Computed values

formula  symmetry  case  functional  result
CoWP2(10-10) slab  P63/mmc, No. 194  P termination above WCo  r2SCAN meta-GGA  surface energy γ 2.17 J/m^2
SnPd2La2  P4/mbm, No. 127  -  HSE06 hybrid DFT  calculated Eg 0.00 eV